Calculated properties

HSE06 gives ZnFe₂Ti₃ (P4/mmm) (at 5 GPa) a lowest optical phonon at the zone centre (negative if imaginary) of 123.9 cm⁻¹. r²SCAN+U gives NH₆CuSe₂O₆Cl (P2₁2₁2₁) a volume of 11.6 Å³/atom. r2SCAN predicts that MgAs₂(211) surface (I4₁22) (outermost layer half a plane of As, subsurface MgAs, from the bulk band edges) has a surface electron affinity of 3.87 eV. r2SCAN predicts that Zn₄Rh₂Ni (I4/mmm) has a field gradient Vzz (Zn) of 8.05 ×10²¹ V/m², a field gradient's asymmetry (Zn) of 0.36, a quadrupole coupling size (Zn) of 23.8 MHz and a highest NQR line (Zn) of 6.96 MHz. PBEsol predicts that Zn₅Ag (Cmmm) (-1.2% biaxial strain in the (001) plane) has a volume of 14.2 Å³/atom. r2SCAN gives Fe₄LuGe₂ (Pnnm) a magnetisation of 1.09 T and a spin polarisation at Fermi level of -9 %. r2SCAN predicts that SnZn₂Au₄Cu (R3̄m) has an absorption of a small sphere in water (400 to 700 nm) of 15 μm²/μm³ and an absorption of a small sphere in water (700 to 1350 nm) of 1.5 μm²/μm³. HSE06 gives a calcium vacancy in Ruddlesden-Popper Ti₂Ca₃O₇ (site 8b at 0.19 0.24 0.08) a transition level above valence band (+4/+3) of 0.35 eV, a transition level below conduction band (+4/+3) of 3.71 eV, a transition level above valence band (+3/+2) of 0.86 eV, a transition level below conduction band (+3/+2) of 3.20 eV, a transition level above valence band (+2/+1) of 1.25 eV and a transition level below conduction band (+2/+1) of 2.81 eV. r2SCAN predicts that ZnSrAsO (P3̄m1) has a band gap's slope at 300 K (by thermal expansion) of -0.05 meV/K, a band gap's zero point shift (by thermal expansion) of -6 meV and a band gap's shift at 300 K (by thermal expansion) of -16 meV. r²SCAN+rVV10 and r²SCAN gives Zn3BeTe4 (P-43m) a hole Frohlich coupling of 0.498, a hole polaron binding of 14 meV, a hole polaron mass of 0.60 m_e and a mean longitudinal polar phonon of 29 meV. r2SCAN predicts that Ca4AgInN2 (Amm2) has an electrons per atom (filled shells, N 2p) of 4.8 and a band centre from the Fermi level (filled shells, N 2p) of -1.61 eV. r2SCAN predicts that Co2GaAl (P4/mmm) has a unscreened plasma energy of free electrons of 4.39 eV, a least unscreened plasma energy over polarisations of 3.19 eV, a sunlight absorbed by an opaque piece of 48 %, a daylight through a 10 nm film of 31 % and a mean interband ε2 from 800 to 2500 nm of 22. r2SCAN predicts that Nb2V2GeSi (P4mm) has an interband ε2 (3 eV) of 20 and an interband ε2 (5 eV) of 8.2. r2SCAN predicts that Co₄Ca₃As₄ (I4̄3m) has a net magnetic moment of 0.00 μB/atom. r2SCAN gives TiIr7 (Fm-3m) a states at Fermi level with spin-orbit coupling of 0.62 per eV per atom and a cohesive energy with spin-orbit coupling of 6.58 eV/atom. HSE06 gives double perovskite TaYBa₂O₆ (Fm3̄m) an electronic permittivity of 4.05, a refractive index of 2.01, a birefringence of 0.000, a reflectance below the gap of 0.113 and an electronic polarisability of 18.2 Å³ per formula unit.